Calculated properties

NiO/NiO/MgO/Au(100) multilayer (ε = −1.5%) | PBE+U | φ 4.14 eV | E<sub>ordering</sub> 71.5 meV | film stress -6.38 N/m | interfacial work of separation 0.338 J/m^2
Cu/Co1/Ni3/Co1/Rh1/Pd1/Zn1 at +2% strain | spin-polarised PBEsol | φ 4.61 eV
Ag(100)|MgO|NiO|MgO at +0.25% strain | VASP (PBE+U) | φ 2.98 eV | E<sub>ordering</sub> 58.2 meV | interfacial work of separation 0.374 J/m^2